First-principles data

## BaSr2CrO5 (I4/mcm, tetragonal)
r2SCAN+U results
bulk over shear modulus: 1.68
longitudinal sound speed: 5.43 km/s
transverse sound speed: 3.13 km/s
mean sound speed: 3.47 km/s
Debye temperature: 415 K
minimum lattice thermal conductivity: 1.0 W/(m K)